DFT results

With r2SCAN+rVV10 with HSE06 band edges, we obtain for a magnesium substitutional on copper (Mg_Cu) in stannite Cu₂CdSiTe₄ (under the most favorable growth conditions for the defect) a defect formation energy at the valence band maximum (q = +1) of 0.16 eV and a defect formation energy at the valence band maximum (q = 0) of 1.43 eV. With r2SCAN with HSE06 band edges, we obtain for O on Sb's site in TbPtSb (space group F-43m) (in the growth that favours it most) a defect formation energy at the valence band maximum (q = +1) of 4.43 eV, a defect formation energy at the valence band maximum (q = 0) of 4.08 eV, a defect formation energy at the valence band maximum (q = -1) of 4.39 eV, a defect formation energy at the valence band maximum (q = -2) of 5.34 eV and a defect formation energy at the valence band maximum (q = -3) of 6.51 eV.